Calculated properties

Formula	Space group	Theory	Vibrational entropy at 50 K [J/(mol K)]	Vibrational entropy at 100 K [J/(mol K)]	Vibrational entropy at 200 K [J/(mol K)]	Vibrational entropy at 298 K [J/(mol K)]	Vibrational entropy at 600 K [J/(mol K)]	Vibrational entropy at 1000 K [J/(mol K)]
KCuGaF6	#14	r2SCAN	23.4	73.8	165.6	236.7	380.7	492.3